Ag1 Hg1 N1 O3 (Cm); r2SCAN+D4; magnetic moment 0.00 μB per formula unit
Cs2Sn2O3 (I4/mmm); r2SCAN+rVV10; magnetic moment 0.00 μB per formula unit
manganese phosphorus trisulfide (MnPS3) (C2/m); vdW-DF2 (remark: in its own antiferromagnetic order); magnetic moment 0.00 μB per formula unit
scandium zinc antimonide (Sc5ZnSb3) (P63/mcm); r2SCAN+rVV10; magnetic moment 2.65 μB per formula unit